{"compound": "Na1 S4 Ta1 W1", "space_group": "Pmma", "method": "DFT (r2SCAN)", "conventional cell volume [Å³]": 271.6, "number of formula units Z": 2, "volume per atom [Å³]": 19.40}
{"compound": "Se5 Sn3 Te1", "space_group": "R3", "method": "r²SCAN+rVV10+SOC", "volume of the conventional unit cell (hexagonal axes, Z = 3) [Å³]": 742.0, "volume per atom [Å³]": 27.48}
{"compound": "Cs2 H2 O8 S1 Se1", "space_group": "Pc", "method": "SevenNet-0 (machine-learned potential)", "unit cell volume [Å³]": 516.9, "number of atoms in the cell": 28}
{"compound": "As1 Ba2 Cl2 Cs1", "space_group": "P6̄m2", "method": "DFT-PBE", "volume of the unit cell (6 atoms) [Å³]": 237.9}
{"compound": "L21 Co₂FeSn", "method": "SevenNet-0 (machine-learned potential)", "unit-cell volume [Å³]": 210.4, "number of atoms in the cell": 16}
{"compound": "Mg1 Zn1", "space_group": "Pm3̄m", "method": "PET-OMAD-S (machine-learned potential)", "unit cell volume [Å³]": 34.43, "number of atoms in the cell": 2}
{"compound": "As1 Ga2 P1", "space_group": "Pmn2₁", "method": "DFT-PBEsol", "conventional cell volume [Å³]": 170.5, "number of formula units Z": 2}
{"compound": "NbWSe3Te", "space_group": "P3m1", "method": "r²SCAN+D3(BJ)-ATM", "unit cell volume [Å³]": 136.7, "number of formula units Z": 1}
{"compound": "NiRu6Al", "space_group": "P4/mmm", "method": "hybrid DFT (HSE06)", "unit cell volume [Å³]": 104.0, "number of formula units Z": 1, "volume per atom [Å³]": 13.00}
{"compound": "C3 Hf1 Ta2", "space_group": "P3̄m1", "method": "MACE-MPA-0 (machine-learned potential)", "volume of the unit cell (12 atoms) [Å³]": 162.7}
{"compound": "V2MnBr6", "space_group": "C2/m", "method": "r²SCAN+rVV10", "remark": "not the ground state", "cell volume (18 atoms) [Å³]": 465.6, "volume per atom [Å³]": 25.87}
{"compound": "Nd2S3", "space_group": "Pnma", "method": "HSE06+D3", "unit-cell volume [Å³]": 453.6, "number of atoms in the cell": 20}
{"compound": "Co1 Ru1 Ta6", "space_group": "Pm3̄", "method": "DFT (r2SCAN)", "conventional cell volume [Å³]": 132.3, "number of atoms in the cell": 8}
{"compound": "Cu2 La1 Ni1", "space_group": "R3̄m", "method": "SCAN", "unit-cell volume (hexagonal axes, 12 atoms) [Å³]": 214.4, "volume per atom [Å³]": 17.86}
{"compound": "HfCl4", "space_group": "P2/c", "method": "PBE+D3(BJ)", "cell volume [Å³]": 272.8, "number of formula units Z": 2}
{"compound": "Co3 Mn4 Ni1", "space_group": "P4/mmm", "method": "DFT (r2SCAN)", "unit-cell volume [Å³]": 93.67, "number of atoms in the cell": 8}
{"compound": "Ba2In2O5", "space_group": "C2/m", "method": "DFT (r2SCAN)", "unit cell volume (18 atoms) [Å³]": 309.4}
{"compound": "Rh1 Ta3", "space_group": "Pm3̄n", "method": "optB88-vdW", "volume of the unit cell [Å³]": 137.4, "number of formula units Z": 2}
{"compound": "Co4 Fe2 In1 Si1", "space_group": "R3̄m", "method": "PET-OMat-S (machine-learned potential)", "unit cell volume (hexagonal axes, 24 atoms) [Å³]": 293.3}
{"compound": "In1 Pd2 Zn1", "space_group": "Fm3̄m", "method": "DFT-PBEsol", "unit cell volume (16 atoms) [Å³]": 248.1}
{"compound": "Co1 N5 Ti2 Y2", "space_group": "C2/m", "method": "DFT (r2SCAN)", "unit-cell volume (20 atoms) [Å³]": 238.4}
{"compound": "SnCd3Se4", "space_group": "I4/mmm", "method": "DFT (r2SCAN)", "unit cell volume [Å³]": 383.7, "number of formula units Z": 2, "volume per atom [Å³]": 23.98}
{"compound": "Br6 Dy1 K2 Li1", "space_group": "R3", "method": "r²SCAN+rVV10", "conventional cell volume (hexagonal axes) [Å³]": 990.9, "number of atoms in the cell": 30}
{"compound": "Ag1 Pd1 Se2", "space_group": "R3̄m", "method": "DFT (r2SCAN)", "unit cell volume (hexagonal axes, 12 atoms) [Å³]": 234.7}